According to DFT-r2SCAN, HfMn2Pt9 [P-3m1] (remark: another spin order may be lower) has a net magnetic moment of 9.49 μB per formula unit. According to DFT-r2SCAN, Li$_2$HgCrF$_7$ [Ima2] (remark: another spin order may be lower) has a total spin moment per formula unit of 3.00 μB. At the LAK level, ScMg$_2$CSb [P4/mmm] shows a net moment of 0.00 μB per formula unit. According to DFT-r2SCAN, CrRh2O6 [P42/mnm] has a total magnetic moment per formula unit of 0.12 μB. According to r2SCAN+SOC, FeAl (iron monoaluminide) [Imma] (remark: other calculations of this phase find no net moment) has a total spin moment of 2.19 μB/formula unit. At the r2SCAN+rVV10 level, post-perovskite CaPtO$_3$ shows a magnetic moment per formula unit of 0.00 μB. According to DFT-PBE, TiZnSb [P4/nmm] has a net magnetic moment per formula unit of 0.00 μB. At the DFT-r2SCAN level, Sc$_3$HfZrCN$_4$ [R3m] shows a total spin moment of 0.00 μB per formula unit. According to DFT-r2SCAN, BaZn$_2$S$_3$ [Cmc2$_1$] has a total spin moment of 0.00 μB/formula unit. At the r2SCAN+rVV10 level, Rb$_2$NiF$_6$ (rubidium hexafluoronickelate(IV)) [Fm$\bar{3}$m] shows a total spin moment per formula unit of 0.00 μB. According to DFT-r2SCAN, K2CO3 [P21/c] has a total spin moment of 0.00 μB/formula unit. According to SOGGA, Co3Cu8 [C2/m] (remark: another spin order may be lower) has a magnetic moment per formula unit of 4.58 μB. At the DFT-r2SCAN level, BaSe$_2$S [P2$_1$] shows a magnetic moment of 0.00 μB per formula unit. According to DFT-r2SCAN, LiSrAlF$_6$ (lithium strontium aluminum fluoride) [P$\bar{3}$1c] has a magnetic moment of 0.00 μB per formula unit. At the DFT-r2SCAN level, IrPt$_4$Ni$_5$ [P4/mmm] (remark: another spin order may be lower) shows a magnetic moment of 6.52 μB/formula unit. At the DFT-r2SCAN level, Mn2AlGeTe6 [R3] shows a magnetic moment per formula unit of 7.0 μB. At the DFT-r2SCAN level, GaO(OH) (gallium oxyhydroxide) [R3m] shows a magnetic moment per formula unit of 0.00 μB. At the r2SCAN+rVV10 level, Tl$_2$CdSnTe$_4$ [I$\bar{4}$2m] shows a magnetic moment of 0.00 μB per formula unit. At the DFT-r2SCAN level, Ba$_3$RuP$_3$ [C2/m] (remark: the magnetic order is undecided) shows a total spin moment of 0.2 μB/formula unit. At the DFT-HSE06 level, LiBePO$_4$ (lithium beryllium phosphate) [I$\bar{4}$] shows a total spin moment of 0.00 μB/formula unit. According to DFT-r2SCAN, ZnGa$_2$SiP$_4$ [I$\bar{4}$2m] has a magnetic moment of 0.00 μB per formula unit. According to r2SCAN+rVV10, ZnSc$_2$S$_4$ [Fd$\bar{3}$m] has a magnetic moment of 0.00 μB per formula unit. According to r2SCANh, Cs4MgCd2BeAu4Te8 [C222] has a total spin moment of 0.00 μB/formula unit. According to DFT-HSE06, NaGaP [C2/m] has a total magnetic moment per formula unit of 0.00 μB. At the DFT-r2SCAN level, TlCu$_2$MnS$_4$ [I$\bar{4}$2m] shows a magnetic moment of 4.0 μB/formula unit. At the r2SCAN+D4 level, PSeCl$_9$ [Ima2] shows a total spin moment of 0.00 μB/formula unit. At the DFT-r2SCAN level, Ac$_{12}$Ni$_2$Sn$_3$ [I4/mmm] shows a magnetic moment of 0.00 μB per formula unit. According to DFT-r2SCAN, Sc$_5$Sb$_2$ [Cmcm] has a total spin moment per formula unit of 0.43 μB. At the DFT-r2SCAN level, TaCoPd [C2/m] shows a total magnetic moment of 0.00 μB/formula unit. According to r2SCAN+U, CsFeAsF$_6$ [C2] has a total spin moment of 4.00 μB/formula unit. At the DFT-r2SCAN level, Sr$_2$In$_3$MnO$_8$ [P2$_1$] (remark: another spin order may be lower) shows a total spin moment of 4.00 μB/formula unit. According to DFT-r2SCAN, MnNi$_6$Cd [P$\bar{6}$m2] (remark: another spin order may be lower) has a net moment of 7.20 μB/formula unit.